Computed values

formula	space group	case	functional	remark	result
MgTeO4	Cmmm	-	r2SCAN meta-GGA	-	number of electrons in occupied 5s states per Te atom 0.7; tellurium 5s band centre (filled states only, valence band top at zero) -10.01 eV; number of electrons in occupied 5p states per Te atom 1.3; tellurium 5p band centre (filled states only, valence band top at zero) -5.84 eV; number of electrons in occupied 2p states per O atom 5.1; oxygen 2p band centre (filled states only, valence band top at zero) -2.77 eV
Y4CuAg2Zn	R-3m	-	r2SCAN meta-GGA	-	asymmetry parameter η of the Zn EFG tensor 0.00; magnitude of the Zn quadrupole coupling constant 1.56 MHz; Zn NQR frequency ν_NQR (highest line) 0.468 MHz
strontium palladium copper arsenide (Sr2Pd3CuAs4)	P-4m2, tetragonal	-	r2SCAN meta-GGA	-	σ_abs/V for a small spherical nanoparticle in water at λ = 400–700 nm 30 μm²/μm³; σ_abs/V for a small spherical nanoparticle in water at λ = 700–1350 nm 5.7 μm²/μm³
WC(11-20) (P-6m2)/SrCO3(001) (Pnma), lattice match 2	-	-	r2SCAN+rVV10	this method failed a lab check: work of separation	work of separation (WoS) 1.25 J/m^2
Y2S3	Fddd	+2% biaxial strain in the (001) plane	DFT (PBEsol)	-	harmonic average of the effective mass of holes over crystal directions 0.549 m_0; elastic strain energy 5.697 meV per atom; average in-plane stress (σ_xx + σ_yy)/2 (tensile > 0) 1.949 GPa
silver mercury aluminum telluride (AgHg2AlTe4)	I-42m, tetragonal	magnesium atom occupying an aluminum lattice site	r2SCAN+rVV10 with HSE06 band edges	-	transition level ε(0/-1) measured from the VBM 0.02 eV; transition level ε(0/-1) measured down from the CBM 0.95 eV
lithium silver palladium fluoride (LiAgPd2F6)	R3, rhombohedral	-	r2SCAN meta-GGA	-	average partial charge on lithium by Bader partitioning 0.93 e; average partial charge on silver by Bader partitioning 0.78 e; average partial charge on palladium by Bader partitioning 1.30 e; average partial charge on fluorine by Bader partitioning -0.72 e
intermetallic Y2CoSn2	C2/m, monoclinic	-	r2SCAN meta-GGA	-	elastic modulus c11 148 GPa; elastic modulus c12 43.5 GPa; elastic modulus c13 30.5 GPa; elastic modulus c22 132 GPa; elastic modulus c23 67.1 GPa; elastic modulus c33 129 GPa